Calculated properties

- tetragonal MnPt$_5$P (P4/mmm, #123): r2SCAN meta-GGA energy above the convex hull 0.0 meV atom⁻¹, cohesive energy 5.55 eV/atom, DOS at E$_F$ 0.40 per eV per atom, bare Sommerfeld coefficient 6.58 mJ/(mol K²), mass density 16.63 g cm⁻³, formation energy per atom including spin-orbit coupling -0.508 eV/atom
- CaZn2GaAl (Imm2): r2SCAN meta-GGA energy above the convex hull 5 meV atom⁻¹, cohesive energy 2.67 eV/atom, DOS at E$_F$ 0.35 per eV per atom, bare Sommerfeld coefficient 4.15 mJ/(mol K²), mass density 4.71 g cm⁻³